Ga1 Ni1 Pt2 [I4/mmm, No. 139] was studied in r2SCAN (remark: metallic, and in good metals electrons carry most of the heat), where its bulk over shear modulus equals 2.85, its longitudinal sound speed equals 4.52 km/s, its transverse sound speed equals 2.21 km/s, its mean sound speed equals 2.49 km/s, its Debye temperature equals 308 K and its minimum lattice thermal conductivity equals 0.87 W/(m K).
Within r2SCAN, Ag1 Ga1 S3 Zn1 [Cm, No. 8] is found to have a bulk over shear modulus of 2.74, a longitudinal sound speed of 4.85 km/s, a transverse sound speed of 2.40 km/s, a mean sound speed of 2.70 km/s, a Debye temperature of 292 K and a minimum lattice thermal conductivity of 0.71 W/(m K).
Within r2SCAN, B1 Se2 Ti6 [P-62m, No. 189] (remark: metallic, and in good metals electrons carry most of the heat) is found to have a bulk over shear modulus of 1.76, a longitudinal sound speed of 6.83 km/s, a transverse sound speed of 3.88 km/s, a mean sound speed of 4.32 km/s, a Debye temperature of 525 K and a minimum lattice thermal conductivity of 1.4 W/(m K).
Cr5 K1 Se8 [C2/m, No. 12] was studied in r2SCAN, where its bulk over shear modulus equals 1.68, its longitudinal sound speed equals 4.26 km/s, its transverse sound speed equals 2.45 km/s, its mean sound speed equals 2.73 km/s, its Debye temperature equals 290 K and its minimum lattice thermal conductivity equals 0.65 W/(m K).